Simulation summary

Compound  Space group  Method  Remark  Result
perovskite InCrO3  -  HSE06  -  calculated minimum direct band gap 3.34 eV
K2PrCl5  Pnma  HSE06  4f levels left out  calculated minimum direct band gap 6.09 eV
monoclinic calcium hafnium titanium nitride Ca2HfTiN4  #10  HSE06  -  calculated minimum direct band gap 1.07 eV; calculated electronic band gap E_g with SOC included 1.04 eV; calculated E_g^dir (with SOC) 1.04 eV
monoclinic C11H11NO5Zn  #4  r2SCAN+rVV10  -  calculated minimum direct band gap 4.14 eV
NaVO(PO4)  Pnma  r2SCAN+U  -  calculated minimum direct band gap 1.80 eV
rhombohedral LiAsF6  #148  r²SCAN  -  calculated minimum direct band gap 6.73 eV
monoclinic AlNSCl3  #14  HSE06  -  calculated minimum direct band gap 3.62 eV; calculated electronic band gap E_g with SOC included 3.56 eV
orthorhombic CuAlSeS  #24  HSE06  -  calculated minimum direct band gap 2.63 eV
rhombohedral LaCu3Mo6As2S6  #148  HSE06  -  calculated minimum direct band gap 0.53 eV
orthorhombic TlH2AsO4  #43  HSE06  -  calculated minimum direct band gap 5.51 eV; calculated electronic band gap E_g with SOC included 5.25 eV; calculated E_g^dir (with SOC) 5.33 eV
triclinic Zn3Sb2(NH3)12S8·2NH3  #2  r2SCAN+rVV10  -  calculated minimum direct band gap 2.62 eV; calculated electronic band gap E_g with SOC included 2.61 eV
monoclinic Ag3IF2  #12  HSE06  -  calculated minimum direct band gap 2.13 eV; calculated electronic band gap E_g with SOC included 1.99 eV; calculated E_g^dir (with SOC) 1.99 eV
monoclinic cesium thallium neptunium oxide Cs2Tl3NpO6  #12  HSE06  -  calculated minimum direct band gap 2.42 eV; calculated electronic band gap E_g with SOC included 2.18 eV; calculated E_g^dir (with SOC) 2.18 eV
cubic cesium silver lutetium chloride Cs2AgLuCl6  #225  r2SCAN+rVV10  -  calculated minimum direct band gap 4.70 eV
monoclinic MgHfO2(OH)2  #14  HSE06  -  calculated minimum direct band gap 6.49 eV
monoclinic strontium indium tin nitride Sr2InSnN  #11  HSE06  -  calculated minimum direct band gap 0.96 eV; calculated electronic band gap E_g with SOC included 0.16 eV; calculated E_g^dir (with SOC) 0.96 eV